Computed values

Ni3Zn2Ga2 in R-3m | r2SCAN meta-GGA | reflectivity for light of wavelength 450 nm: 37 % | reflectivity for light of wavelength 550 nm: 57 % | reflectivity for light of wavelength 633 nm: 66 % | reflectivity for light of wavelength 650 nm: 68 %
SnNi₂SrSb in P4/nmm, no. 129 | r2SCAN meta-GGA | reflectivity for light of wavelength 450 nm: 30 % | reflectivity for light of wavelength 550 nm: 43 % | reflectivity for light of wavelength 633 nm: 54 % | reflectivity for light of wavelength 650 nm: 55 %
Sc6Ge2BiTe3 in C2/m | r2SCAN meta-GGA | reflectivity for light of wavelength 450 nm: 40 % | reflectivity for light of wavelength 550 nm: 39 % | reflectivity for light of wavelength 633 nm: 43 % | reflectivity for light of wavelength 650 nm: 44 %
Ga₃CuLa in I4mm, no. 107 | r2SCAN meta-GGA | reflectivity for light of wavelength 450 nm: 54 % | reflectivity for light of wavelength 550 nm: 59 % | reflectivity for light of wavelength 633 nm: 60 % | reflectivity for light of wavelength 650 nm: 60 %
La4Ag2ZnAl in R-3m | r2SCAN meta-GGA | reflectivity for light of wavelength 450 nm: 55 % | reflectivity for light of wavelength 550 nm: 55 % | reflectivity for light of wavelength 633 nm: 55 % | reflectivity for light of wavelength 650 nm: 55 %
Zn₅Cu₇La in Imm2, no. 44 | r2SCAN meta-GGA | reflectivity for light of wavelength 450 nm: 59 % | reflectivity for light of wavelength 550 nm: 63 % | reflectivity for light of wavelength 633 nm: 73 % | reflectivity for light of wavelength 650 nm: 74 %
GaPt₂YSi in P4/nmm, no. 129 | r2SCAN meta-GGA | reflectivity for light of wavelength 450 nm: 41 % | reflectivity for light of wavelength 550 nm: 48 % | reflectivity for light of wavelength 633 nm: 56 % | reflectivity for light of wavelength 650 nm: 59 %
HfPdAuZn in F-43m | r2SCAN meta-GGA | reflectivity for light of wavelength 450 nm: 35 % | reflectivity for light of wavelength 550 nm: 34 % | reflectivity for light of wavelength 633 nm: 64 % | reflectivity for light of wavelength 650 nm: 68 %
Ru₃CoCa₂Si₄ in P-4m2, no. 115 | r2SCAN meta-GGA | reflectivity for light of wavelength 450 nm: 41 % | reflectivity for light of wavelength 550 nm: 47 % | reflectivity for light of wavelength 633 nm: 46 % | reflectivity for light of wavelength 650 nm: 46 %
AlNi₆Ti in P4/mmm, no. 123 | r2SCAN meta-GGA | reflectivity for light of wavelength 450 nm: 62 % | reflectivity for light of wavelength 550 nm: 65 % | reflectivity for light of wavelength 633 nm: 71 % | reflectivity for light of wavelength 650 nm: 70 %
Sn₅Yb₃ in Cmcm, no. 63 | r2SCAN meta-GGA | reflectivity for light of wavelength 450 nm: 60 % | reflectivity for light of wavelength 550 nm: 64 % | reflectivity for light of wavelength 633 nm: 63 % | reflectivity for light of wavelength 650 nm: 63 %
AlZn₂Ag₂ in C2/c, no. 15 | r2SCAN meta-GGA | reflectivity for light of wavelength 450 nm: 71 % | reflectivity for light of wavelength 550 nm: 65 % | reflectivity for light of wavelength 633 nm: 61 % | reflectivity for light of wavelength 650 nm: 60 %
Zr₂YN₃ in I4/mmm, no. 139 | r2SCAN meta-GGA | reflectivity for light of wavelength 450 nm: 9 % | reflectivity for light of wavelength 550 nm: 78 % | reflectivity for light of wavelength 633 nm: 87 % | reflectivity for light of wavelength 650 nm: 88 %
Zr₄GeP in P4/mcc, no. 124 | r2SCAN meta-GGA | reflectivity for light of wavelength 450 nm: 48 % | reflectivity for light of wavelength 550 nm: 52 % | reflectivity for light of wavelength 633 nm: 55 % | reflectivity for light of wavelength 650 nm: 56 %
Ce3Ni6Si2 in Im-3m | r2SCAN meta-GGA | reflectivity for light of wavelength 450 nm: 56 % | reflectivity for light of wavelength 550 nm: 56 % | reflectivity for light of wavelength 633 nm: 63 % | reflectivity for light of wavelength 650 nm: 63 %
Ag9Zn2Al in P4/mmm | r2SCAN meta-GGA | reflectivity for light of wavelength 450 nm: 72 % | reflectivity for light of wavelength 550 nm: 77 % | reflectivity for light of wavelength 633 nm: 81 % | reflectivity for light of wavelength 650 nm: 84 %
InZn₂Sc in Ama2, no. 40 | r2SCAN meta-GGA | reflectivity for light of wavelength 450 nm: 55 % | reflectivity for light of wavelength 550 nm: 56 % | reflectivity for light of wavelength 633 nm: 59 % | reflectivity for light of wavelength 650 nm: 60 %
Ga₄Ru₃Sc in Pmma, no. 51 | r2SCAN meta-GGA | reflectivity for light of wavelength 450 nm: 46 % | reflectivity for light of wavelength 550 nm: 53 % | reflectivity for light of wavelength 633 nm: 53 % | reflectivity for light of wavelength 650 nm: 53 %
PdCaGe₂ in Immm, no. 71 | r2SCAN meta-GGA | reflectivity for light of wavelength 450 nm: 47 % | reflectivity for light of wavelength 550 nm: 51 % | reflectivity for light of wavelength 633 nm: 56 % | reflectivity for light of wavelength 650 nm: 56 %
Mg4Ta3NbN8 in R-3m | r2SCAN meta-GGA | reflectivity for light of wavelength 450 nm: 26 % | reflectivity for light of wavelength 550 nm: 8 % | reflectivity for light of wavelength 633 nm: 50 % | reflectivity for light of wavelength 650 nm: 54 %
Ga₅Cu₆Y₃ in Immm, no. 71 | r2SCAN meta-GGA | reflectivity for light of wavelength 450 nm: 49 % | reflectivity for light of wavelength 550 nm: 52 % | reflectivity for light of wavelength 633 nm: 56 % | reflectivity for light of wavelength 650 nm: 58 %
Sn₃In₂Sr in C2/c, no. 15 | r2SCAN meta-GGA | reflectivity for light of wavelength 450 nm: 73 % | reflectivity for light of wavelength 550 nm: 74 % | reflectivity for light of wavelength 633 nm: 74 % | reflectivity for light of wavelength 650 nm: 74 %
Sc₄SiTe₃ in I4/mmm, no. 139 | r2SCAN meta-GGA | reflectivity for light of wavelength 450 nm: 37 % | reflectivity for light of wavelength 550 nm: 35 % | reflectivity for light of wavelength 633 nm: 36 % | reflectivity for light of wavelength 650 nm: 36 %
RhSb2O6 in P42/mnm | r2SCAN meta-GGA | reflectivity for light of wavelength 450 nm: 14 % | reflectivity for light of wavelength 550 nm: 20 % | reflectivity for light of wavelength 633 nm: 16 % | reflectivity for light of wavelength 650 nm: 17 %
ZnPtPdBa in R3m, no. 160 | r2SCAN meta-GGA | reflectivity for light of wavelength 450 nm: 42 % | reflectivity for light of wavelength 550 nm: 41 % | reflectivity for light of wavelength 633 nm: 47 % | reflectivity for light of wavelength 650 nm: 49 %
Co₇Mg₄P₆ in Im-3m, no. 229 | r2SCAN meta-GGA | reflectivity for light of wavelength 450 nm: 49 % | reflectivity for light of wavelength 550 nm: 55 % | reflectivity for light of wavelength 633 nm: 53 % | reflectivity for light of wavelength 650 nm: 54 %
Ta4CuSi in I422 | r2SCAN meta-GGA | reflectivity for light of wavelength 450 nm: 52 % | reflectivity for light of wavelength 550 nm: 50 % | reflectivity for light of wavelength 633 nm: 50 % | reflectivity for light of wavelength 650 nm: 51 %
Mg₉La₂Ca in R-3m, no. 166 | r2SCAN meta-GGA | reflectivity for light of wavelength 450 nm: 66 % | reflectivity for light of wavelength 550 nm: 67 % | reflectivity for light of wavelength 633 nm: 72 % | reflectivity for light of wavelength 650 nm: 72 %
ZnSr₂Si in Amm2, no. 38 | r2SCAN meta-GGA | reflectivity for light of wavelength 450 nm: 39 % | reflectivity for light of wavelength 550 nm: 37 % | reflectivity for light of wavelength 633 nm: 43 % | reflectivity for light of wavelength 650 nm: 44 %
Rh₅BaSb₃ in Cmcm, no. 63 | r2SCAN meta-GGA | reflectivity for light of wavelength 450 nm: 53 % | reflectivity for light of wavelength 550 nm: 53 % | reflectivity for light of wavelength 633 nm: 58 % | reflectivity for light of wavelength 650 nm: 58 %
Ni₄MgSc₅ in P4/mmm, no. 123 | r2SCAN meta-GGA | reflectivity for light of wavelength 450 nm: 37 % | reflectivity for light of wavelength 550 nm: 40 % | reflectivity for light of wavelength 633 nm: 43 % | reflectivity for light of wavelength 650 nm: 44 %
La2Ni4AuP3 in P-4m2 | r2SCAN meta-GGA | reflectivity for light of wavelength 450 nm: 46 % | reflectivity for light of wavelength 550 nm: 46 % | reflectivity for light of wavelength 633 nm: 46 % | reflectivity for light of wavelength 650 nm: 46 %